DFT results

Within r²SCAN, ScGa2AlN4 (Ama2) is found to have a unit cell volume (32 atoms) of 380.9 Å³ and a volume per atom of 11.90 Å³.

L12 Pt₃In was studied in PET-OMat-S (machine-learned potential), where its unit cell volume equals 66.31 Å³, its number of formula units Z equals 1 and its volume per atom equals 16.58 Å³.

Tl₃AsS₃ (R3m, no. 160) was studied in r2SCAN+rVV10, where its unit cell volume (hexagonal axes) equals 554.6 Å³ and its number of formula units Z equals 3.

Within MACE-MPA-0 (machine-learned potential), La₂CoSiO₆ (P4/mmm, no. 123) is found to have a unit cell volume of 114.3 Å³ and a number of formula units Z of 1.

Within r2SCAN+rVV10, MgSO₄ (Cmcm, no. 63) is found to have a unit cell volume (24 atoms) of 260.2 Å³.

Within PBEsol, ZrScPd₄Zn₆ (I4mm, no. 107) is found to have a unit cell volume (24 atoms) of 364.3 Å³.

Within PBEsol, GaAl₂BP₄ (R3m, no. 160) is found to have a unit cell volume (hexagonal axes, 24 atoms) of 435.1 Å³ and a volume per atom of 18.13 Å³.

T-phase AgNbO₃ was studied in LDA, where its unit cell volume (10 atoms) equals 116.9 Å³ and its volume per atom equals 11.69 Å³.